a-Si0.61Al0.39O1.18N0.42 | r²SCAN+rVV10 (remark: a learned potential made the glass) | phonon heat capacity Cv(500 K) in the harmonic approximation: 0.983 J g⁻¹ K⁻¹ | phonon heat capacity Cv(600 K) in the harmonic approximation: 1.05 J g⁻¹ K⁻¹
a-As50Se33Ga17 | r²SCAN+rVV10 (remark: a learned potential made the glass) | phonon heat capacity Cv(100 K) in the harmonic approximation: 0.221 J g⁻¹ K⁻¹ | phonon heat capacity Cv(150 K) in the harmonic approximation: 0.270 J g⁻¹ K⁻¹ | phonon heat capacity Cv(200 K) in the harmonic approximation: 0.294 J g⁻¹ K⁻¹ | phonon heat capacity Cv(250 K) in the harmonic approximation: 0.306 J g⁻¹ K⁻¹ | phonon heat capacity Cv(300 K) in the harmonic approximation: 0.313 J g⁻¹ K⁻¹ | phonon heat capacity Cv(400 K) in the harmonic approximation: 0.321 J g⁻¹ K⁻¹
a-SiO2-ZrO2-TiO2 (25 mol% ZrO2 and 20 mol% TiO2, balance SiO2) | r²SCAN+rVV10 (remark: a learned potential made the glass) | phonon heat capacity Cv(500 K) in the harmonic approximation: 0.774 J g⁻¹ K⁻¹ | phonon heat capacity Cv(600 K) in the harmonic approximation: 0.816 J g⁻¹ K⁻¹
Fe66Co23P11 metallic glass | DFT-r2SCAN (remark: a learned potential made the glass; some cells are partly ordered) | phonon heat capacity Cv(500 K) in the harmonic approximation: 0.448 J g⁻¹ K⁻¹ | phonon heat capacity Cv(600 K) in the harmonic approximation: 0.452 J g⁻¹ K⁻¹
amorphous Ge26Se40Te34 | r²SCAN+rVV10 (remark: a learned potential made the glass) | phonon heat capacity Cv(100 K) in the harmonic approximation: 0.193 J g⁻¹ K⁻¹ | phonon heat capacity Cv(150 K) in the harmonic approximation: 0.225 J g⁻¹ K⁻¹ | phonon heat capacity Cv(200 K) in the harmonic approximation: 0.241 J g⁻¹ K⁻¹ | phonon heat capacity Cv(250 K) in the harmonic approximation: 0.249 J g⁻¹ K⁻¹ | phonon heat capacity Cv(300 K) in the harmonic approximation: 0.254 J g⁻¹ K⁻¹ | phonon heat capacity Cv(400 K) in the harmonic approximation: 0.259 J g⁻¹ K⁻¹
a-C0.57H0.43 (ρ = 1.825 g/cm³) | r²SCAN+rVV10 (remark: a learned potential made the glass) | phonon heat capacity Cv(100 K) in the harmonic approximation: 0.236 J g⁻¹ K⁻¹ | phonon heat capacity Cv(150 K) in the harmonic approximation: 0.424 J g⁻¹ K⁻¹ | phonon heat capacity Cv(200 K) in the harmonic approximation: 0.616 J g⁻¹ K⁻¹ | phonon heat capacity Cv(250 K) in the harmonic approximation: 0.814 J g⁻¹ K⁻¹ | phonon heat capacity Cv(300 K) in the harmonic approximation: 1.01 J g⁻¹ K⁻¹ | phonon heat capacity Cv(400 K) in the harmonic approximation: 1.39 J g⁻¹ K⁻¹
Fe59Mn17Ta16Mo8 metallic glass | DFT-r2SCAN (remark: a learned potential made the glass; some cells are partly ordered) | phonon heat capacity Cv(100 K) in the harmonic approximation: 0.183 J g⁻¹ K⁻¹ | phonon heat capacity Cv(150 K) in the harmonic approximation: 0.240 J g⁻¹ K⁻¹ | phonon heat capacity Cv(200 K) in the harmonic approximation: 0.268 J g⁻¹ K⁻¹ | phonon heat capacity Cv(250 K) in the harmonic approximation: 0.283 J g⁻¹ K⁻¹ | phonon heat capacity Cv(300 K) in the harmonic approximation: 0.292 J g⁻¹ K⁻¹ | phonon heat capacity Cv(400 K) in the harmonic approximation: 0.301 J g⁻¹ K⁻¹
a-Zr0.87Ti0.13O2 | r²SCAN+rVV10 (remark: a learned potential made the glass) | phonon heat capacity Cv(100 K) in the harmonic approximation: 0.179 J g⁻¹ K⁻¹ | phonon heat capacity Cv(150 K) in the harmonic approximation: 0.287 J g⁻¹ K⁻¹ | phonon heat capacity Cv(200 K) in the harmonic approximation: 0.372 J g⁻¹ K⁻¹ | phonon heat capacity Cv(250 K) in the harmonic approximation: 0.434 J g⁻¹ K⁻¹ | phonon heat capacity Cv(300 K) in the harmonic approximation: 0.479 J g⁻¹ K⁻¹ | phonon heat capacity Cv(400 K) in the harmonic approximation: 0.536 J g⁻¹ K⁻¹
a-Si0.4Al0.38B0.22O1.3N0.27 | r²SCAN+rVV10 (remark: a learned potential made the glass) | phonon heat capacity Cv(500 K) in the harmonic approximation: 1.03 J g⁻¹ K⁻¹ | phonon heat capacity Cv(600 K) in the harmonic approximation: 1.10 J g⁻¹ K⁻¹
W64Ta36 metallic glass | DFT-r2SCAN (remark: a learned potential made the glass; some cells are partly ordered) | phonon heat capacity Cv(100 K) in the harmonic approximation: 0.0998 J g⁻¹ K⁻¹ | phonon heat capacity Cv(150 K) in the harmonic approximation: 0.118 J g⁻¹ K⁻¹ | phonon heat capacity Cv(200 K) in the harmonic approximation: 0.125 J g⁻¹ K⁻¹ | phonon heat capacity Cv(250 K) in the harmonic approximation: 0.129 J g⁻¹ K⁻¹ | phonon heat capacity Cv(300 K) in the harmonic approximation: 0.131 J g⁻¹ K⁻¹ | phonon heat capacity Cv(400 K) in the harmonic approximation: 0.134 J g⁻¹ K⁻¹
a-SiO2-Al2O3-TiO2-ZrO2 (12.1 mol% TiO2, 9.9 mol% Al2O3 and 6.6 mol% ZrO2, balance SiO2) | r²SCAN+rVV10 (remark: a learned potential made the glass) | phonon heat capacity Cv(500 K) in the harmonic approximation: 0.905 J g⁻¹ K⁻¹ | phonon heat capacity Cv(600 K) in the harmonic approximation: 0.960 J g⁻¹ K⁻¹
a-Se61Ga25Ge14 | r²SCAN+rVV10 (remark: a learned potential made the glass) | phonon heat capacity Cv(500 K) in the harmonic approximation: 0.322 J g⁻¹ K⁻¹ | phonon heat capacity Cv(600 K) in the harmonic approximation: 0.324 J g⁻¹ K⁻¹
amorphous Zr35Hf25La25Ti15 oxide | r²SCAN+rVV10 (remark: a learned potential made the glass) | phonon heat capacity Cv(100 K) in the harmonic approximation: 0.158 J g⁻¹ K⁻¹ | phonon heat capacity Cv(150 K) in the harmonic approximation: 0.237 J g⁻¹ K⁻¹ | phonon heat capacity Cv(200 K) in the harmonic approximation: 0.297 J g⁻¹ K⁻¹ | phonon heat capacity Cv(250 K) in the harmonic approximation: 0.341 J g⁻¹ K⁻¹ | phonon heat capacity Cv(300 K) in the harmonic approximation: 0.373 J g⁻¹ K⁻¹ | phonon heat capacity Cv(400 K) in the harmonic approximation: 0.413 J g⁻¹ K⁻¹
amorphous Zr56Hf44 oxide | r²SCAN+rVV10 (remark: a learned potential made the glass) | phonon heat capacity Cv(100 K) in the harmonic approximation: 0.139 J g⁻¹ K⁻¹ | phonon heat capacity Cv(150 K) in the harmonic approximation: 0.215 J g⁻¹ K⁻¹ | phonon heat capacity Cv(200 K) in the harmonic approximation: 0.275 J g⁻¹ K⁻¹ | phonon heat capacity Cv(250 K) in the harmonic approximation: 0.319 J g⁻¹ K⁻¹ | phonon heat capacity Cv(300 K) in the harmonic approximation: 0.351 J g⁻¹ K⁻¹ | phonon heat capacity Cv(400 K) in the harmonic approximation: 0.391 J g⁻¹ K⁻¹
an amorphous solid of 69.4% SiO2, 10.8% B2O3, 3.1% BaO, 10.4% Na2O, 6.3% K2O by moles | r²SCAN+rVV10 (remark: a learned potential made the glass) | phonon heat capacity Cv(500 K) in the harmonic approximation: 0.955 J g⁻¹ K⁻¹ | phonon heat capacity Cv(600 K) in the harmonic approximation: 1.01 J g⁻¹ K⁻¹
Fe65Nb20Si15 metallic glass | DFT-r2SCAN (remark: a learned potential made the glass; some cells are partly ordered) | phonon heat capacity Cv(500 K) in the harmonic approximation: 0.408 J g⁻¹ K⁻¹ | phonon heat capacity Cv(600 K) in the harmonic approximation: 0.412 J g⁻¹ K⁻¹
amorphous Si92Zr8 oxynitride with 84% N | r²SCAN+rVV10 (remark: a learned potential made the glass) | phonon heat capacity Cv(100 K) in the harmonic approximation: 0.164 J g⁻¹ K⁻¹ | phonon heat capacity Cv(150 K) in the harmonic approximation: 0.303 J g⁻¹ K⁻¹ | phonon heat capacity Cv(200 K) in the harmonic approximation: 0.431 J g⁻¹ K⁻¹ | phonon heat capacity Cv(250 K) in the harmonic approximation: 0.543 J g⁻¹ K⁻¹ | phonon heat capacity Cv(300 K) in the harmonic approximation: 0.639 J g⁻¹ K⁻¹ | phonon heat capacity Cv(400 K) in the harmonic approximation: 0.781 J g⁻¹ K⁻¹
a-Ge42Te29Se22As7 | r²SCAN+rVV10 (remark: a learned potential made the glass) | phonon heat capacity Cv(100 K) in the harmonic approximation: 0.204 J g⁻¹ K⁻¹ | phonon heat capacity Cv(150 K) in the harmonic approximation: 0.238 J g⁻¹ K⁻¹ | phonon heat capacity Cv(200 K) in the harmonic approximation: 0.253 J g⁻¹ K⁻¹ | phonon heat capacity Cv(250 K) in the harmonic approximation: 0.261 J g⁻¹ K⁻¹ | phonon heat capacity Cv(300 K) in the harmonic approximation: 0.266 J g⁻¹ K⁻¹ | phonon heat capacity Cv(400 K) in the harmonic approximation: 0.270 J g⁻¹ K⁻¹
amorphous MgO-doped SiO2 (18 mol% MgO) | r²SCAN+rVV10 (remark: a learned potential made the glass) | phonon heat capacity Cv(100 K) in the harmonic approximation: 0.268 J g⁻¹ K⁻¹ | phonon heat capacity Cv(150 K) in the harmonic approximation: 0.426 J g⁻¹ K⁻¹ | phonon heat capacity Cv(200 K) in the harmonic approximation: 0.558 J g⁻¹ K⁻¹ | phonon heat capacity Cv(250 K) in the harmonic approximation: 0.667 J g⁻¹ K⁻¹ | phonon heat capacity Cv(300 K) in the harmonic approximation: 0.757 J g⁻¹ K⁻¹ | phonon heat capacity Cv(400 K) in the harmonic approximation: 0.894 J g⁻¹ K⁻¹
Co65Hf18Nb10Ta7 metallic glass | DFT-r2SCAN (remark: a learned potential made the glass) | phonon heat capacity Cv(100 K) in the harmonic approximation: 0.171 J g⁻¹ K⁻¹ | phonon heat capacity Cv(150 K) in the harmonic approximation: 0.215 J g⁻¹ K⁻¹ | phonon heat capacity Cv(200 K) in the harmonic approximation: 0.236 J g⁻¹ K⁻¹ | phonon heat capacity Cv(250 K) in the harmonic approximation: 0.248 J g⁻¹ K⁻¹ | phonon heat capacity Cv(300 K) in the harmonic approximation: 0.254 J g⁻¹ K⁻¹ | phonon heat capacity Cv(400 K) in the harmonic approximation: 0.261 J g⁻¹ K⁻¹
amorphous Pb50Zr50 oxide | r²SCAN+rVV10 (remark: a learned potential made the glass) | phonon heat capacity Cv(100 K) in the harmonic approximation: 0.148 J g⁻¹ K⁻¹ | phonon heat capacity Cv(150 K) in the harmonic approximation: 0.204 J g⁻¹ K⁻¹ | phonon heat capacity Cv(200 K) in the harmonic approximation: 0.245 J g⁻¹ K⁻¹ | phonon heat capacity Cv(250 K) in the harmonic approximation: 0.274 J g⁻¹ K⁻¹ | phonon heat capacity Cv(300 K) in the harmonic approximation: 0.294 J g⁻¹ K⁻¹ | phonon heat capacity Cv(400 K) in the harmonic approximation: 0.319 J g⁻¹ K⁻¹
a-Te76Se19Ge5 | r²SCAN+rVV10 (remark: a learned potential made the glass) | phonon heat capacity Cv(500 K) in the harmonic approximation: 0.214 J g⁻¹ K⁻¹ | phonon heat capacity Cv(600 K) in the harmonic approximation: 0.214 J g⁻¹ K⁻¹
amorphous ZnO/Ga2O3-doped SnO2 (12.8 mol% ZnO and 7 mol% Ga2O3) | r²SCAN+rVV10 (remark: a learned potential made the glass) | phonon heat capacity Cv(500 K) in the harmonic approximation: 0.464 J g⁻¹ K⁻¹ | phonon heat capacity Cv(600 K) in the harmonic approximation: 0.480 J g⁻¹ K⁻¹
a-In2O3-HfO2-Ga2O3-ZnO (25.9 mol% In2O3, 25.2 mol% ZnO and 14 mol% Ga2O3, balance HfO2) | r²SCAN+rVV10 (remark: a learned potential made the glass) | phonon heat capacity Cv(500 K) in the harmonic approximation: 0.416 J g⁻¹ K⁻¹ | phonon heat capacity Cv(600 K) in the harmonic approximation: 0.428 J g⁻¹ K⁻¹
a-Nb2O5-BaO-TeO2 (19 mol% Nb2O5 and 10.7 mol% BaO, balance TeO2) | r²SCAN+rVV10 (remark: a learned potential made the glass) | phonon heat capacity Cv(100 K) in the harmonic approximation: 0.189 J g⁻¹ K⁻¹ | phonon heat capacity Cv(150 K) in the harmonic approximation: 0.265 J g⁻¹ K⁻¹ | phonon heat capacity Cv(200 K) in the harmonic approximation: 0.321 J g⁻¹ K⁻¹ | phonon heat capacity Cv(250 K) in the harmonic approximation: 0.363 J g⁻¹ K⁻¹ | phonon heat capacity Cv(300 K) in the harmonic approximation: 0.394 J g⁻¹ K⁻¹ | phonon heat capacity Cv(400 K) in the harmonic approximation: 0.434 J g⁻¹ K⁻¹
Fe74Si13B9Zr3Cu1 metallic glass | DFT-r2SCAN (remark: a learned potential made the glass) | phonon heat capacity Cv(500 K) in the harmonic approximation: 0.482 J g⁻¹ K⁻¹ | phonon heat capacity Cv(600 K) in the harmonic approximation: 0.489 J g⁻¹ K⁻¹
Fe0.6Ni0.2B0.2 metallic glass | DFT-r2SCAN (remark: a learned potential made the glass) | phonon heat capacity Cv(500 K) in the harmonic approximation: 0.496 J g⁻¹ K⁻¹ | phonon heat capacity Cv(600 K) in the harmonic approximation: 0.505 J g⁻¹ K⁻¹
W70Si19Ti11 metallic glass | DFT-r2SCAN (remark: a learned potential made the glass; some cells are partly ordered) | phonon heat capacity Cv(500 K) in the harmonic approximation: 0.174 J g⁻¹ K⁻¹ | phonon heat capacity Cv(600 K) in the harmonic approximation: 0.175 J g⁻¹ K⁻¹
Ni0.5W0.2B0.3 metallic glass | DFT-r2SCAN (remark: a learned potential made the glass) | phonon heat capacity Cv(100 K) in the harmonic approximation: 0.155 J g⁻¹ K⁻¹ | phonon heat capacity Cv(150 K) in the harmonic approximation: 0.215 J g⁻¹ K⁻¹ | phonon heat capacity Cv(200 K) in the harmonic approximation: 0.255 J g⁻¹ K⁻¹ | phonon heat capacity Cv(250 K) in the harmonic approximation: 0.282 J g⁻¹ K⁻¹ | phonon heat capacity Cv(300 K) in the harmonic approximation: 0.300 J g⁻¹ K⁻¹ | phonon heat capacity Cv(400 K) in the harmonic approximation: 0.322 J g⁻¹ K⁻¹
amorphous Ge35As33Te32 | r²SCAN+rVV10 (remark: a learned potential made the glass) | phonon heat capacity Cv(100 K) in the harmonic approximation: 0.198 J g⁻¹ K⁻¹ | phonon heat capacity Cv(150 K) in the harmonic approximation: 0.233 J g⁻¹ K⁻¹ | phonon heat capacity Cv(200 K) in the harmonic approximation: 0.249 J g⁻¹ K⁻¹ | phonon heat capacity Cv(250 K) in the harmonic approximation: 0.258 J g⁻¹ K⁻¹ | phonon heat capacity Cv(300 K) in the harmonic approximation: 0.262 J g⁻¹ K⁻¹ | phonon heat capacity Cv(400 K) in the harmonic approximation: 0.267 J g⁻¹ K⁻¹
amorphous Fe73Cr16B11 | DFT-r2SCAN (remark: a learned potential made the glass) | phonon heat capacity Cv(500 K) in the harmonic approximation: 0.472 J g⁻¹ K⁻¹ | phonon heat capacity Cv(600 K) in the harmonic approximation: 0.478 J g⁻¹ K⁻¹
amorphous La2O3/Al2O3-doped Ta2O5 (12 mol% La2O3 and 11 mol% Al2O3) | r²SCAN+rVV10 (remark: a learned potential made the glass) | phonon heat capacity Cv(500 K) in the harmonic approximation: 0.367 J g⁻¹ K⁻¹ | phonon heat capacity Cv(600 K) in the harmonic approximation: 0.380 J g⁻¹ K⁻¹